Calculated properties

crystal; symmetry; functional; result
ScIn₆GaN₈; P3m1; PET-OMAD-S (machine-learned potential); "cell volume V 237.4 Å³; number of formula units Z 1"
Al₇P₆Sb; Cm; r2SCAN; "cell volume (Z = 2) 604.2 Å³; volume per atom 21.58 Å³"
CaAg2O4; I41/a; r2SCAN+U; "unit-cell volume 354.8 Å³; number of atoms in the cell 28"
CaNiH₃; Pm3̄m; SCAN; "conventional cell volume (Z = 1) 42.70 Å³; volume per atom 8.541 Å³"
CsPt₂Se₃; R3̄m; PBE; "unit cell volume (hexagonal axes, 36 atoms) 1079 Å³; volume per atom 29.96 Å³"
NaNiPtSi₃; P3̄m1; r2SCAN+rVV10; unit cell volume (12 atoms) 209.8 Å³
Ag2AuIn4; C2/m; PBEsol; volume of the unit cell (14 atoms) 314.3 Å³
Al₃GaS₆; R3; WC; "unit cell volume (hexagonal axes) 527.7 Å³; number of atoms in the cell 30; volume per atom 17.59 Å³"